DFT results

Formula  Space group  System  Functional  Remark  Result
In₄BAs₃Sb₂  Cm  at the lattice parameters of Ga₄BAs₃Sb₂  r²SCAN  -  computed electronic band gap 0.0 eV
VN₂O₇  P2₁/c  -  r²SCAN+U+rVV10  -  ΔE_f -0.9 eV/atom
ZrFeF₇  C2/c  -  r²SCAN+U+rVV10  -  site magnetic moment (max.) 4.10 μ_B; saturation magnetization 0.00 T; energy by which FM order is favored over the best competing order -99 meV per magnetic atom
ordered In₀.₂₅Ga₀.₇₅P  P3m1  ε_biax = -3% in the (10-10) plane  HSEsol  -  computed E_g^dir 1.291 eV
TiZrHf₃Se₁₀  Cm  -  rVV10  -  volume per atom 25 Å^3/atom
ordered YIn₀.₅Ga₀.₅  P4/mmm  -  r²SCAN  -  450 nm reflectance 57 %; 550 nm reflectance 54 %; 633 nm reflectance 55 %; 650 nm reflectance 55 %
delta′-strontium metasilicate  -  electron carriers  r²SCAN with spin–orbit coupling  -  maximum S²σ/τ at room temperature 2.7 ×10¹⁰ W/(m K² s); maximum S²σ/τ at 600 K 7.8 ×10¹⁰ W/(m K² s); maximum S²σ/τ at 900 K 14 ×10¹⁰ W/(m K² s)
VRhCoPt  Pmmm  -  MACE-MPA-0 (machine-learned potential)  without LO-TO splitting  highest-frequency Γ mode without LO–TO splitting 226 1/cm
AlZn₂AuSr  I4mm  -  r²SCAN  -  DOS at the Fermi level 0.47 per eV per atom
Y3CoGa  C2/m  -  r²SCAN  -  ω_p 1.88 eV; √⟨v_F²⟩ 2.42 ×10⁵ m/s; electrical resistivity times electron MFP 35.4 ×10⁻¹⁶ Ω m²; minimum plasma frequency 1.33 eV; maximum plasma energy ħω_p 2.49 eV; resistivity × MFP along the best axis 19.9 ×10⁻¹⁶ Ω m²
GaCuU  P6₃/mmc  -  r²SCAN  -  electric field gradient V_zz at Cu -0.93 ×10²¹ V/m²; EFG asymmetry (Cu) 0.16; magnitude of the Cu quadrupole coupling constant 4.96 MHz; highest Cu NQR frequency 2.49 MHz; electric field gradient V_zz at Ga 2.70 ×10²¹ V/m²; EFG asymmetry (Ga) 0.08
ZnPdCa  Pnma  -  r²SCAN  -  interband contribution to ε_2 at 0.5 eV 54; interband contribution to ε_2 at 0.75 eV 42; interband contribution to ε_2 at 1 eV 25; interband contribution to ε_2 at 1.25 eV 20; interband contribution to ε_2 at 1.5 eV 19; interband contribution to ε_2 at 2 eV 18
Ba4SrInGa5  P-6m2  -  r²SCAN  -  stiffness coefficient c11 52.9 GPa; stiffness coefficient c12 5.7 GPa; stiffness coefficient c13 17.3 GPa; stiffness coefficient c33 59.7 GPa; stiffness coefficient c44 17.6 GPa
spinel Sn3N4  Fd-3m  (211) surface, ending in half a plane of Sn2N4 over N  r²SCAN  -  surface energy 1.7 J m-2
ordered Ba₃In₀.₅Al₀.₅  I4/mmm  -  r²SCAN  metallic, and in good metals electrons carry most of the heat  K/G 1.53; longitudinal sound velocity v_L 2.48 km s⁻¹; transverse wave speed c_T 1.47 km s⁻¹; Debye sound velocity v_D 1.62 km s⁻¹; Debye temperature 129 K; lower limit of lattice thermal conductivity 0.22 W/(m·K)
TeAs₂  P-3m1  0.5 GPa  SCAN+rVV10  -  volume per atom 24 Å^3/atom
BaSrPd4Ge2  P-6m2  -  r²SCAN  -  volume per atom 23 Å^3/atom
ErLaS₃  Pnma  -  r²SCAN  -  Er–S nearest-neighbor distance 2.61 angstrom; La–S nearest-neighbor distance 2.87 angstrom
Ir₄TaMg₃  P4/mmm  -  r²SCAN  -  ρλ product along the least favorable axis 18.7 ×10⁻¹⁶ Ω m²
SnCa₃Si₂O₉  P2₁/c  -  r²SCAN  -  effective mass of electrons at an angle of 24° to the normal of the (100) plane 0.53 m_0; electron effective mass along [010] 0.54 m_0; electron m* at 11° relative to [10−1] 0.60 m_0
La3BiO7  Cmcm  electrons  r²SCAN with spin–orbit coupling  -  absolute Seebeck coefficient S(T = 300 K) at doping level N = 1e+18 cm⁻³ -457 μV K⁻¹; absolute Seebeck coefficient S(T = 300 K) at doping level N = 1e+19 cm⁻³ -263 μV K⁻¹; absolute Seebeck coefficient S(T = 300 K) at doping level N = 1e+20 cm⁻³ -100 μV K⁻¹; absolute Seebeck coefficient S(T = 300 K) at doping level N = 1e+21 cm⁻³ -27 μV K⁻¹
SrPaNbO6  P-31c  -  r²SCAN  -  distance to the convex hull 99 meV/atom; cohesive energy per atom 6.91 eV/atom; ρ_calc 5.97 g/cm^3; formation enthalpy with spin-orbit coupling -3.411 eV/atom
La2NiGeO6  C2/m  -  r²SCAN+U  -  largest magnetic moment from the spin density integrated over an atomic sphere 1.69 μ_B
NpI₃ (neptunium triiodide)  Cmcm  -  HSE  -  computed E_g^dir 2.71 eV